Task: estimate the PBEsol, fully quasi-harmonic result for Zr2BN (R-3m).
Answer: full-QHA αV/3 at 300 K (PBEsol) 5.9 ppm/K